Computed values

r²SCAN gives Zr4IrZn3 in Pmmm a unit cell volume (8 atoms) of 145.6 Å³.

PBEsol predicts that LaNi2B2C in I4/mmm has a unit cell volume (12 atoms) of 136.5 Å³.

HISS+SOC predicts that Ba2Ca2Ag4AsP3 in Cm has a volume of the unit cell (24 atoms) of 569.7 Å³.

r²SCAN gives Ag7CuAs4O14Cl in Cc a cell volume (Z = 4) of 1528 Å³ and a volume per atom of 14.15 Å³.

r²SCAN gives LaPt2Sn2 in P4/nmm a unit cell volume of 227.5 Å³ and a number of atoms in the cell of 10.

r²SCAN gives Tl4GaAlSb6 in Pm a unit cell volume of 413.5 Å³ and a number of formula units Z of 1.

PW91 gives TaW4Nb3 in Cmmm a volume of the conventional unit cell of 273.3 Å³, a number of formula units Z of 2 and a volume per atom of 17.08 Å³.

EAM (force field) gives FeCo3Ni4 in Immm a unit cell volume (Z = 2) of 177.1 Å³.

r²SCAN predicts that RhPt2Zn3 in P4/mmm has a unit cell volume (Z = 1) of 82.72 Å³ and a volume per atom of 13.79 Å³.

HSE06 gives K2CuGa3Se6 in C2/c a volume of the unit cell of 2570 Å³ and a number of atoms in the cell of 96.

OFR2 gives Ti4FeAl5 in P4/mmm a cell volume V (Z = 1) of 149.8 Å³.

r2SCAN+U predicts that CrTi(BO3)2 in R-3 has a conventional cell volume (hexagonal axes, Z = 3) of 272.4 Å³ and a volume per atom of 9.080 Å³.

HSE06 predicts that Cr3Au in Cmmm (remark: not the ground state; doubtful) has a cell volume V of 102.9 Å³ and a number of formula units Z of 2.

EAM (force field) predicts that Ni3Pd in R-3m has a unit-cell volume (hexagonal axes, Z = 3) of 145.2 Å³.

r2SCAN0 predicts that Ca23MgHf4O32 in Cmmm has a cell volume V of 1698 Å³ and a number of atoms in the cell of 120.

HISS gives CoSnPb in Ima2 a volume of the unit cell (Z = 4) of 223.3 Å³.